First-principles data

triclinic Co$_2$KCsBr$_8$ [#2] was studied in r2SCAN+U+rVV10, where its nearest neighbours (Co–Br) equals 2.31 Å, its nearest neighbours (K–Br) equals 3.25 Å and its nearest neighbours (Cs–Br) equals 3.69 Å.
triclinic C$_{14}$H$_9$CuN$_6$S [#2] was studied in r2SCAN+rVV10, where its nearest neighbours (C–H) equals 1.08 Å, its nearest neighbours (C–N) equals 1.17 Å, its nearest neighbours (C–C) equals 1.38 Å, its nearest neighbours (C–S) equals 1.64 Å and its nearest neighbours (Cu–N) equals 1.90 Å.
orthorhombic CdPt$_2$Ca$_2$ [#71] was studied in r²SCAN, where its nearest neighbours (Pt–Pt) equals 2.65 Å, its nearest neighbours (Pt–Cd) equals 2.75 Å and its nearest neighbours (Ca–Pt) equals 3.01 Å.
Within r²SCAN, tetragonal MgAgSe$_2$ [#123] is found to have a nearest neighbours (Ag–Se) of 2.73 Å and a nearest neighbours (Mg–Se) of 2.73 Å.
Within r²SCAN, monoclinic Ho$_2$TbNa$_3$S$_6$ [#12] is found to have a nearest neighbours (Ho–S) of 2.73 Å, a nearest neighbours (Tb–S) of 2.75 Å and a nearest neighbours (Na–S) of 2.90 Å.
Within r2SCAN+U, monoclinic MoWFe$_2$Ba$_4$O$_{12}$ [#5] is found to have a nearest neighbours (Mo–O) of 1.90 Å, a nearest neighbours (W–O) of 1.90 Å, a nearest neighbours (Fe–O) of 2.07 Å and a nearest neighbours (Ba–O) of 2.83 Å.
Within r²SCAN, tetragonal CuPd$_3$Ti$_2$ [#99] is found to have a nearest neighbours (Ti–Pd) of 2.61 Å and a nearest neighbours (Pd–Cu) of 2.62 Å.
Within r²SCAN, monoclinic Fe$_3$Al (triiron aluminide) [#10] is found to have a nearest neighbours (Fe–Fe) of 2.47 Å and a nearest neighbours (Fe–Al) of 2.53 Å.
Sc4RhPt5 [C2/m] was studied in r²SCAN, where its nearest neighbours (Sc–Pt) equals 2.68 Å and its nearest neighbours (Sc–Rh) equals 2.71 Å.
Within r2SCAN+rVV10, monoclinic La$_6$SiAs$_2$Se$_3$ [#12] is found to have a nearest neighbours (La–Si) of 3.01 Å, a nearest neighbours (La–As) of 3.03 Å and a nearest neighbours (La–Se) of 3.10 Å.
Within r²SCAN, monoclinic Sc$_8$Te$_3$ [#12] is found to have a nearest neighbours (Sc–Te) of 2.91 Å and a nearest neighbours (Sc–Sc) of 3.00 Å.
Within r²SCAN, cubic Fe$_2$V$_3$N [#213] is found to have a nearest neighbours (V–N) of 2.01 Å and a nearest neighbours (Fe–Fe) of 2.38 Å.
Within r²SCAN, tetragonal Ir$_4$VMg$_3$ [#123] is found to have a nearest neighbours (Mg–Ir) of 2.61 Å and a nearest neighbours (V–Ir) of 2.61 Å.
Within r2SCAN+rVV10, triclinic NaCmI$_4$ [#2] is found to have a nearest neighbours (Cm–I) of 3.04 Å and a nearest neighbours (Na–I) of 3.18 Å.
Within r²SCAN, Sc3Rh3GeAs2 [P-62m] is found to have a nearest neighbours (Rh–Ge) of 2.52 Å, a nearest neighbours (Rh–As) of 2.56 Å and a nearest neighbours (Sc–As) of 2.77 Å.
Within r2SCAN+rVV10, monoclinic Tl$_2$Rb$_3$CsBr$_6$ [#12] is found to have a nearest neighbours (Tl–Br) of 3.32 Å, a nearest neighbours (Rb–Br) of 3.33 Å and a nearest neighbours (Cs–Br) of 3.50 Å.
Within r²SCAN, orthorhombic Ga$_4$In$_3$Au$_4$ [#71] is found to have a nearest neighbours (Au–Ga) of 2.59 Å, a nearest neighbours (Au–In) of 2.85 Å and a nearest neighbours (In–In) of 3.02 Å.
Within r2SCAN+rVV10, monoclinic AuHgRbS$_2$ [#13] is found to have a nearest neighbours (Au–S) of 2.31 Å, a nearest neighbours (Hg–S) of 2.62 Å and a nearest neighbours (Rb–S) of 3.35 Å.
SrGa2Br8 [C2/m] was studied in r2SCAN+rVV10, where its nearest neighbours (Ga–Br) equals 2.31 Å and its nearest neighbours (Sr–Br) equals 3.02 Å.
hexagonal CuFe$_3$Zr$_2$ [#194] was studied in r²SCAN, where its nearest neighbours (Fe–Fe) equals 2.45 Å, its nearest neighbours (Fe–Cu) equals 2.53 Å and its nearest neighbours (Zr–Cu) equals 2.92 Å.
Ba6AuAs2P [P21/c] was studied in r2SCAN+rVV10, where its nearest neighbours (Ba–P) equals 3.10 Å, its nearest neighbours (Ba–Au) equals 3.13 Å and its nearest neighbours (Ba–As) equals 3.27 Å.
Within r²SCAN, Ti3O2 [R-3c] is found to have a nearest neighbours (Ti–O) of 2.07 Å.
Within r²SCAN, TiNi4Al3 [P4/mmm] is found to have a nearest neighbours (Ni–Al) of 2.51 Å and a nearest neighbours (Ti–Ni) of 2.51 Å.
Within r2SCAN+rVV10, Cu2ZnGeTe4 [I-42m] is found to have a nearest neighbours (Cu–Te) of 2.54 Å, a nearest neighbours (Ge–Te) of 2.63 Å and a nearest neighbours (Zn–Te) of 2.65 Å.